DFT results

CsEuSiS4 (space group P212121), at 600 K
functional: r²SCAN+rVV10
median MFP of heat-carrying phonons: 8.5 nm
median velocity of the phonons responsible for heat conduction: 1.6 km s⁻¹
median lifetime of the phonons responsible for heat conduction: 4.9 ps

Mg31NiO32 (space group #221), temp. 300 K
functional: r²SCAN+U
median MFP of heat-carrying phonons: 220 nm
median velocity of the phonons responsible for heat conduction: 6.2 km s⁻¹
median lifetime of the phonons responsible for heat conduction: 37 ps

beta-In2S3, temp. 600 K
functional: DFT-r2SCAN
median MFP of heat-carrying phonons: 38 nm
median velocity of the phonons responsible for heat conduction: 2.4 km s⁻¹
median lifetime of the phonons responsible for heat conduction: 16 ps

CuZnPdO4 (space group #74), temp. 600 K
functional: DFT-r2SCAN
median MFP of heat-carrying phonons: 67 nm
median velocity of the phonons responsible for heat conduction: 3.0 km s⁻¹
median lifetime of the phonons responsible for heat conduction: 18 ps

Ba2CaP2 (space group #14), temp. 600 K
functional: r²SCAN+rVV10
median MFP of heat-carrying phonons: 8.4 nm
median velocity of the phonons responsible for heat conduction: 1.7 km s⁻¹
median lifetime of the phonons responsible for heat conduction: 4.7 ps

cubic ZrN, temp. 600 K
functional: DFT-r2SCAN
median MFP of heat-carrying phonons: 120 nm
median velocity of the phonons responsible for heat conduction: 3.8 km s⁻¹
median lifetime of the phonons responsible for heat conduction: 26 ps

TiAuAl (space group F-43m), at 300 K
functional: DFT-r2SCAN
median MFP of heat-carrying phonons: 150 nm
median velocity of the phonons responsible for heat conduction: 2.5 km s⁻¹
median lifetime of the phonons responsible for heat conduction: 56 ps

NaCrSi2O6 pyroxene, temp. 300 K
functional: r²SCAN+U
median MFP of heat-carrying phonons: 42 nm
median velocity of the phonons responsible for heat conduction: 4.2 km s⁻¹
median lifetime of the phonons responsible for heat conduction: 9.8 ps

BiAlRhO6 (space group #163), temp. 300 K
functional: DFT-r2SCAN
median MFP of heat-carrying phonons: 76 nm
median velocity of the phonons responsible for heat conduction: 3.2 km s⁻¹
median lifetime of the phonons responsible for heat conduction: 22 ps

2H-CuGaO2, temp. 300 K
functional: DFT-r2SCAN
median MFP of heat-carrying phonons: 150 nm
median velocity of the phonons responsible for heat conduction: 3.8 km s⁻¹
median lifetime of the phonons responsible for heat conduction: 31 ps

BaCdP2O7 (space group #2), temp. 300 K
functional: DFT-r2SCAN
median MFP of heat-carrying phonons: 7.5 nm
median velocity of the phonons responsible for heat conduction: 2.1 km s⁻¹
median lifetime of the phonons responsible for heat conduction: 3.4 ps

LaBiO2Se (space group #11), temp. 300 K
functional: DFT-r2SCAN
median MFP of heat-carrying phonons: 18 nm
median velocity of the phonons responsible for heat conduction: 2.1 km s⁻¹
median lifetime of the phonons responsible for heat conduction: 8.5 ps

Rb2AgSb (space group #63), temp. 300 K
functional: r²SCAN+rVV10
median MFP of heat-carrying phonons: 13 nm
median velocity of the phonons responsible for heat conduction: 1.6 km s⁻¹
median lifetime of the phonons responsible for heat conduction: 7.7 ps

Al5O6(BO3) (space group #36), temp. 300 K
functional: DFT-r2SCAN
median MFP of heat-carrying phonons: 72 nm
median velocity of the phonons responsible for heat conduction: 5.0 km s⁻¹
median lifetime of the phonons responsible for heat conduction: 13 ps

FeSn2(BO3)2 (space group #12), temp. 300 K
functional: r²SCAN+U+rVV10
median MFP of heat-carrying phonons: 15 nm
median velocity of the phonons responsible for heat conduction: 2.0 km s⁻¹
median lifetime of the phonons responsible for heat conduction: 7.4 ps

ZrSnS3 (space group #62), temp. 300 K
functional: r²SCAN+rVV10
median MFP of heat-carrying phonons: 14 nm
median velocity of the phonons responsible for heat conduction: 1.8 km s⁻¹
median lifetime of the phonons responsible for heat conduction: 7.6 ps

Bi4Si3O12 (space group #220), temp. 300 K
functional: DFT-r2SCAN
median MFP of heat-carrying phonons: 69 nm
median velocity of the phonons responsible for heat conduction: 2.4 km s⁻¹
median lifetime of the phonons responsible for heat conduction: 24 ps

Na2Si2O5 (space group #14), temp. 600 K
functional: DFT-r2SCAN
median MFP of heat-carrying phonons: 7.0 nm
median velocity of the phonons responsible for heat conduction: 3.1 km s⁻¹
median lifetime of the phonons responsible for heat conduction: 2.3 ps

K2NiF4-type K2MgF4, temp. 300 K
functional: DFT-r2SCAN
median MFP of heat-carrying phonons: 9.2 nm
median velocity of the phonons responsible for heat conduction: 2.9 km s⁻¹
median lifetime of the phonons responsible for heat conduction: 3.0 ps

Ba2InOsO6 (space group #225), temp. 300 K
functional: DFT-r2SCAN
median MFP of heat-carrying phonons: 18 nm
median velocity of the phonons responsible for heat conduction: 2.9 km s⁻¹
median lifetime of the phonons responsible for heat conduction: 7.4 ps

Y3GaS6 (space group #36), temp. 300 K
functional: DFT-r2SCAN
median MFP of heat-carrying phonons: 52 nm
median velocity of the phonons responsible for heat conduction: 2.8 km s⁻¹
median lifetime of the phonons responsible for heat conduction: 16 ps

alpha-RuP4 (space group P21/c), at 600 K
functional: DFT-r2SCAN
median MFP of heat-carrying phonons: 38 nm
median velocity of the phonons responsible for heat conduction: 4.2 km s⁻¹
median lifetime of the phonons responsible for heat conduction: 7.9 ps

monoclinic Li3BN2, temp. 300 K
functional: DFT-r2SCAN
median MFP of heat-carrying phonons: 9.1 nm
median velocity of the phonons responsible for heat conduction: 4.8 km s⁻¹
median lifetime of the phonons responsible for heat conduction: 1.8 ps